Simulation summary

| Crystal | Space group | System | Theory | Remark | Result |
|---|---|---|---|---|---|
| IrRh4Ni | Cmc21 | - | r2SCAN | - | saturation magnetic polarisation J_s 0.35 T; spin polarization at E_F -2 % |
| BiYCaSe4 | P2/m | at 600 K | r2SCAN+rVV10 | - | wavenumber below which modes carry 50% of the heat in a polycrystal with 100 nm grains 54 cm^-1; wavenumber below which modes carry 90% of the heat in a polycrystal with 100 nm grains 152 cm^-1 |
| cubic TiN(100)/tetragonal CuInTe2(110) stack, fit 3 | - | - | r2SCAN+rVV10 | this method failed a lab check: work of separation | ideal work of separation 0.800 J/m² |
| NiIr4Si2 | R-3m | - | PBEsol | - | lowest optical-branch frequency at the BZ center (negative for an imaginary mode) 112.8 cm^-1 |
| α-quartz GeO2 | P3121 | P on Ge's site next to Si on Ge's site | HSE06 | - | binding energy E_b (energy cost of separating the pair) for Fermi level at the host's own trapped hole's level -0.05 eV; binding energy E_b (energy cost of separating the pair) for E_F at midgap -0.05 eV; binding energy E_b (energy cost of separating the pair) for neutral defects -0.05 eV |
| Ba7RhAu3 | Cm | - | r2SCAN | - | mean net atomic charge of Ba from Bader analysis 0.95 e; mean net atomic charge of Rh from Bader analysis -1.92 e; mean net atomic charge of Au from Bader analysis -1.58 e |
| MgBa2SbO6 | Fm-3m | - | r2SCAN | - | mean net atomic charge of Ba from Bader analysis 1.59 e; mean net atomic charge of Mg from Bader analysis 1.77 e; mean net atomic charge of Sb from Bader analysis 3.04 e; mean net atomic charge of O from Bader analysis -1.33 e |
| CrFe3Zn2O8 | R-3m | - | r2SCAN+U | - | mean phonon frequency ⟨ω⟩ for Zn atoms 186 cm^-1; mean phonon frequency ⟨ω⟩ for Fe atoms 250 cm^-1; mean phonon frequency ⟨ω⟩ for Cr atoms 308 cm^-1; mean phonon frequency ⟨ω⟩ for O atoms 456 cm^-1 |
| cubic Cr(111) deposited on trigonal CaCd2Sb2(0001) | - | - | r2SCAN+rVV10 with HSE06 band edges | this method failed a lab check: a barrier's change between two metals on one substrate | electron injection barrier 0.31 eV; hole injection barrier 0.27 eV |
| FeHfSi2 | Pnma | - | r2SCAN | - | Fermi-level DOS projected onto Hf 5d orbitals (per eV per Hf atom) 0.26; Fermi-level DOS projected onto Fe 3d orbitals (per eV per Fe atom) 0.33; Fermi-level DOS projected onto Si 3p orbitals (per eV per Si atom) 0.050 |
| Ga3Ni2Y | P6/mmm | - | r2SCAN | - | electron occupation of the 4d subshell per yttrium atom 2.1; yttrium 4d band centre (filled states only, Fermi level at zero) -2.45 eV; electron occupation of the 3d subshell per nickel atom 8.9; nickel 3d band centre (filled states only, Fermi level at zero) -1.84 eV; electron occupation of the 4s subshell per gallium atom 1.0; gallium 4s band centre (filled states only, Fermi level at zero) -7.16 eV |
| RbCs2Ge2Br7 | C2/m | - | HSE06 | - | calculated min. direct gap 1.76 eV; calculated band gap with SOC 1.70 eV |
| CoCrFeO4 | Imma | neutral Co-on-Cr antisite, 28-atom cell | r2SCAN | not the ground state | electronic DOS in a window of about ±0.4 eV centered on the Fermi energy 0.486 states/eV per atom; spin polarisation near the Fermi level -5.09 %; total magnetic moment per cell 43.73 Bohr magnetons; largest atomic spin magnetic moment 3.859 Bohr magnetons |
| Sr2NO6H3 | P-62m | - | r2SCAN shifted to the HSE06 gap | - | direct-transition absorption onset at α = 1 × 10⁴ cm⁻¹ 5.28 eV; calculated absorption threshold measured from the band-gap energy 0.54 eV; direct-transition absorption onset at α = 10 × 10⁴ cm⁻¹ 5.33 eV; direct absorption coefficient at 589 nm 0.00 per μm; ideal solar cell efficiency for a 0.5 μm thick absorber with direct absorption only 0.0 % |
| HfCuY2O6 | P21/c | - | r2SCAN | - | maximum atomic magnetic moment μ_max 0.51 Bohr magnetons; saturation magnetic polarisation J_s 0.00 T |
| Sn2SiS4 | P21/c | - | r2SCAN+rVV10 | - | EFG V_zz (Si) -1.51 ×10²¹ V/m²; asymmetry parameter η of the Si EFG tensor 0.23 |